Cs2SnBrClI2 in C2/m by LDA -> cell volume V 566.2 Å³, number of atoms in the cell 14
NbPO5 in P42 by r2SCAN -> unit-cell volume (Z = 4) 296.2 Å³, volume per atom 10.58 Å³
NiCuAl2 in P4/mmm by LDA -> conventional cell volume (Z = 1) 47.25 Å³, volume per atom 11.81 Å³
LaIr2Zn2 in I4/mmm by rev-vdW-DF2 -> cell volume 187.8 Å³, number of formula units Z 2, volume per atom 18.78 Å³
Pd2ScTe3 in P-3m1 by TM (remark: doubtful: it relaxed to a cell whose proportions differ from the given one's by over 8%) -> cell volume V (Z = 2) 278.4 Å³
BiNbSe4 in Pmn21 by PBE+D3(BJ) -> unit cell volume 306.3 Å³, number of formula units Z 2
D022 ZrAl3 in I4/mmm by r2SCAN -> unit-cell volume 139.4 Å³, number of atoms in the cell 8
Ni2Sn in P4/nmm by PBEsol -> conventional cell volume 83.76 Å³, number of formula units Z 2, volume per atom 13.96 Å³
double perovskite Sr2CoWO6 in I4/m by LDA -> conventional cell volume (Z = 2) 234.7 Å³
InPS in C2/m by r2SCAN+D3(BJ) -> unit cell volume 298.8 Å³, number of formula units Z 4
Nb2WMo3 in Cmmm by PET-OMAD-S (machine-learned potential) -> conventional cell volume 384.4 Å³, number of atoms in the cell 24
Ba3CaSi2O8 in P-3m1 by r2SCAN -> unit-cell volume 213.6 Å³, number of atoms in the cell 14, volume per atom 15.26 Å³
Cs2LiInCl6 in R-3m by PBEsol -> unit cell volume (hexagonal axes) 1637 Å³, number of atoms in the cell 60, volume per atom 27.29 Å³
HfZr2TiO8 in C222 by LDA+U -> unit cell volume 316.8 Å³, number of formula units Z 2, volume per atom 13.20 Å³
hexagonal WC in P-6m2 by r2SCAN -> volume of the unit cell 20.83 Å³, number of atoms in the cell 2
Y2MgZrO in P4/mmm by r2SCAN -> cell volume 104.9 Å³, number of formula units Z 1, volume per atom 20.98 Å³
ScPtZn in Cmcm by rMS-RPBEl -> cell volume (Z = 4) 207.8 Å³
ZrNi4Sn in F-43m by LDA -> cell volume (Z = 4) 309.3 Å³
RbSrCaO6I in R3 by r2SCAN -> unit-cell volume (hexagonal axes) 484.9 Å³, number of atoms in the cell 30, volume per atom 16.16 Å³
AgCuSF6 in P1 by r2SCAN+rVV10 -> unit-cell volume 960.5 Å³, number of atoms in the cell 72
Cu3Fe2Ni5 in P4/mmm by PBE -> unit-cell volume (10 atoms) 114.9 Å³
Ge2Bi2S5 in Cm by PET-MAD-S 1.6 (machine-learned potential) -> unit cell volume 468.0 Å³, number of atoms in the cell 18
Li2TlYBr6 in R3 by r2SCAN+rVV10 -> cell volume (hexagonal axes, Z = 3) 863.1 Å³, volume per atom 28.77 Å³
FeVO3 in R3c by r2SCAN -> volume of the conventional unit cell (hexagonal axes, Z = 6) 298.3 Å³